Simulation summary

1. La3UZr2N6 [C2/m]: r²SCAN formation energy per atom -1.73 eV per atom